{"formula": "orthorhombic LaTiAsO2", "sg": "#63", "xc": "HSE06 + SOC", "undoped conductivity over relaxation time (300 K) [×10¹⁸ per Ω m s]": 1.3, "undoped conductivity over relaxation time (600 K) [×10¹⁸ per Ω m s]": 4.7, "undoped conductivity over relaxation time (900 K) [×10¹⁸ per Ω m s]": 9.3}
{"formula": "rhombohedral ScAl2CON", "sg": "#166", "xc": "HSE06 + SOC", "undoped conductivity over relaxation time (600 K) [×10¹⁸ per Ω m s]": 0.00035, "undoped conductivity over relaxation time (900 K) [×10¹⁸ per Ω m s]": 0.018}
{"formula": "monoclinic Cu2ZrSe2S", "sg": "#12", "xc": "r²SCAN + SOC", "remark": "The undoped crystal's own electrons and holes change the coefficient by 10 μV/K or more up to 10¹⁸ per cm³ at 600 K and up to 10¹⁹ at 900 K, and the second set's often at heavier doping and lower temperature too. Those values hang on the gap, and on giving electrons and holes the same relaxation time. r2SCAN usually makes a gap too narrow", "undoped conductivity over relaxation time (best conducting, 300 K) [×10¹⁸ per Ω m s]": 2.3e-05, "undoped conductivity over relaxation time (best conducting, 600 K) [×10¹⁸ per Ω m s]": 0.030, "undoped conductivity over relaxation time (best conducting, 900 K) [×10¹⁸ per Ω m s]": 0.43, "undoped conductivity over relaxation time (second, 300 K) [×10¹⁸ per Ω m s]": 6e-06, "undoped conductivity over relaxation time (second, 600 K) [×10¹⁸ per Ω m s]": 0.0078, "undoped conductivity over relaxation time (second, 900 K) [×10¹⁸ per Ω m s]": 0.11}
{"formula": "monoclinic ZnSiP", "sg": "#12", "xc": "HSE06 + SOC", "undoped conductivity over relaxation time (300 K) [×10¹⁸ per Ω m s]": 0.0015, "undoped conductivity over relaxation time (600 K) [×10¹⁸ per Ω m s]": 0.13, "undoped conductivity over relaxation time (900 K) [×10¹⁸ per Ω m s]": 0.75}
{"formula": "ScSb3S6", "sg": "P21/m", "xc": "HSE06 + SOC", "undoped conductivity over relaxation time (best conducting, 900 K) [×10¹⁸ per Ω m s]": 0.0018, "undoped conductivity over relaxation time (second, 900 K) [×10¹⁸ per Ω m s]": 0.0017, "undoped conductivity over relaxation time (third, 900 K) [×10¹⁸ per Ω m s]": 0.00055}
{"formula": "CsCl-type LiAg", "sg": "Pm-3m", "xc": "r²SCAN + SOC", "remark": "The undoped crystal's own electrons and holes change the coefficient by 10 μV/K or more up to 10²⁰ per cm³ at 300 K, up to 10²¹ at 600 K and up to 10²¹ at 900 K, and the second set's often at heavier doping and lower temperature too. Those values, of which some even have their sign reversed, hang on the overlap, and on giving electrons and holes the same relaxation time. r2SCAN can close a real gap. HSE06 gives these bands no gap", "undoped conductivity over relaxation time (300 K) [×10¹⁸ per Ω m s]": 1200, "undoped conductivity over relaxation time (600 K) [×10¹⁸ per Ω m s]": 1200, "undoped conductivity over relaxation time (900 K) [×10¹⁸ per Ω m s]": 1200}
{"formula": "half-Heusler ScPtSb", "sg": "F-43m", "xc": "r²SCAN + SOC", "remark": "The undoped crystal's own electrons and holes change the coefficient by 10 μV/K or more up to 10¹⁸ per cm³ at 600 K and up to 10¹⁹ at 900 K, and the second set's often at heavier doping and lower temperature too. Those values hang on the gap, and on giving electrons and holes the same relaxation time. HSE06 gives these bands a gap of 0.79 eV", "undoped conductivity over relaxation time (300 K) [×10¹⁸ per Ω m s]": 4.2e-05, "undoped conductivity over relaxation time (600 K) [×10¹⁸ per Ω m s]": 0.035, "undoped conductivity over relaxation time (900 K) [×10¹⁸ per Ω m s]": 0.42}
{"formula": "monoclinic Ba3Ga2Sb4", "sg": "#12", "xc": "HSE06 + SOC", "undoped conductivity over relaxation time (best conducting, 300 K) [×10¹⁸ per Ω m s]": 44, "undoped conductivity over relaxation time (best conducting, 600 K) [×10¹⁸ per Ω m s]": 49, "undoped conductivity over relaxation time (best conducting, 900 K) [×10¹⁸ per Ω m s]": 56, "undoped conductivity over relaxation time (second, 300 K) [×10¹⁸ per Ω m s]": 25, "undoped conductivity over relaxation time (second, 600 K) [×10¹⁸ per Ω m s]": 26, "undoped conductivity over relaxation time (second, 900 K) [×10¹⁸ per Ω m s]": 27}
{"formula": "monoclinic Sn3Se2S2", "sg": "#12", "xc": "r²SCAN + SOC", "remark": "The undoped crystal's own electrons and holes change the coefficient by 10 μV/K or more up to 10¹⁸ per cm³ at 600 K and up to 10¹⁹ at 900 K, and the second set's often at heavier doping and lower temperature too. Those values, of which some even have their sign reversed, hang on the gap, and on giving electrons and holes the same relaxation time. r2SCAN usually makes a gap too narrow. HSE06 gives these bands a gap of 0.94 eV", "undoped conductivity over relaxation time (300 K) [×10¹⁸ per Ω m s]": 1.9e-05, "undoped conductivity over relaxation time (600 K) [×10¹⁸ per Ω m s]": 0.017, "undoped conductivity over relaxation time (900 K) [×10¹⁸ per Ω m s]": 0.21}
{"formula": "beta-ZrNI", "xc": "r²SCAN + SOC", "remark": "The undoped crystal's own electrons and holes change the coefficient by 10 μV/K or more up to 10¹⁸ per cm³ at 600 K and up to 10¹⁹ at 900 K, and the second set's often at heavier doping and lower temperature too. Those values hang on the gap, and on giving electrons and holes the same relaxation time. r2SCAN usually makes a gap too narrow. HSE06 gives these bands a gap of 1.07 eV", "undoped conductivity over relaxation time (300 K) [×10¹⁸ per Ω m s]": 2.3e-05, "undoped conductivity over relaxation time (600 K) [×10¹⁸ per Ω m s]": 0.021, "undoped conductivity over relaxation time (900 K) [×10¹⁸ per Ω m s]": 0.24}
{"formula": "tetragonal AgHg2BSe4", "sg": "#82", "xc": "HSE06 + SOC", "undoped conductivity over relaxation time (300 K) [×10¹⁸ per Ω m s]": 7e-06, "undoped conductivity over relaxation time (600 K) [×10¹⁸ per Ω m s]": 0.0083, "undoped conductivity over relaxation time (900 K) [×10¹⁸ per Ω m s]": 0.13}
{"formula": "Sr2CuInO3S", "sg": "P4/nmm", "xc": "r²SCAN + SOC", "remark": "The undoped crystal's own electrons and holes change the coefficient by 10 μV/K or more up to 10¹⁸ per cm³ at 900 K, and the second set's often at heavier doping and lower temperature too. Those values hang on the gap, and on giving electrons and holes the same relaxation time. r2SCAN usually makes a gap too narrow. HSE06 gives these bands a gap of 2.00 eV", "undoped conductivity over relaxation time (600 K) [×10¹⁸ per Ω m s]": 6.7e-05, "undoped conductivity over relaxation time (900 K) [×10¹⁸ per Ω m s]": 0.0051}
{"formula": "tetragonal Cs2In3", "sg": "#139", "xc": "HSE06 + SOC", "undoped conductivity over relaxation time (a, 300 K) [×10¹⁸ per Ω m s]": 0.30, "undoped conductivity over relaxation time (a, 600 K) [×10¹⁸ per Ω m s]": 2.8, "undoped conductivity over relaxation time (a, 900 K) [×10¹⁸ per Ω m s]": 6.3, "undoped conductivity over relaxation time (c, 300 K) [×10¹⁸ per Ω m s]": 0.019, "undoped conductivity over relaxation time (c, 600 K) [×10¹⁸ per Ω m s]": 0.31, "undoped conductivity over relaxation time (c, 900 K) [×10¹⁸ per Ω m s]": 1.2}
{"formula": "Sc3SnB", "sg": "Pm-3m", "xc": "r²SCAN + SOC", "remark": "The undoped crystal's own electrons and holes change the coefficient by 10 μV/K or more up to 10²¹ per cm³ at 300 K, up to 10²¹ at 600 K and up to 10²¹ at 900 K, and the second set's often at heavier doping and lower temperature too. Those values hang on the overlap, and on giving electrons and holes the same relaxation time. r2SCAN can close a real gap. HSE06 gives these bands no gap", "undoped conductivity over relaxation time (300 K) [×10¹⁸ per Ω m s]": 47, "undoped conductivity over relaxation time (600 K) [×10¹⁸ per Ω m s]": 52, "undoped conductivity over relaxation time (900 K) [×10¹⁸ per Ω m s]": 59}
{"formula": "triclinic RbSb2Se4", "sg": "#2", "xc": "r²SCAN + SOC", "remark": "The undoped crystal's own electrons and holes change the coefficient by 10 μV/K or more up to 10¹⁸ per cm³ at 900 K, and the second set's often at heavier doping and lower temperature too. Those values hang on the gap, and on giving electrons and holes the same relaxation time. r2SCAN usually makes a gap too narrow. HSE06 gives these bands a gap of 1.56 eV", "undoped conductivity over relaxation time (best conducting, 600 K) [×10¹⁸ per Ω m s]": 0.00012, "undoped conductivity over relaxation time (best conducting, 900 K) [×10¹⁸ per Ω m s]": 0.0095, "undoped conductivity over relaxation time (second, 600 K) [×10¹⁸ per Ω m s]": 5.1e-05, "undoped conductivity over relaxation time (second, 900 K) [×10¹⁸ per Ω m s]": 0.0048, "undoped conductivity over relaxation time (third, 600 K) [×10¹⁸ per Ω m s]": 2.3e-05, "undoped conductivity over relaxation time (third, 900 K) [×10¹⁸ per Ω m s]": 0.0020}
{"formula": "orthorhombic Ba2Si", "sg": "#62", "xc": "HSE06 + SOC", "undoped conductivity over relaxation time (c, 300 K) [×10¹⁸ per Ω m s]": 0.00098, "undoped conductivity over relaxation time (c, 600 K) [×10¹⁸ per Ω m s]": 0.073, "undoped conductivity over relaxation time (c, 900 K) [×10¹⁸ per Ω m s]": 0.43}